Simulation summary

Rb2SiCl6 in Fm-3m / MS2 / cell volume: 978.5 Å³ / number of atoms in the cell: 36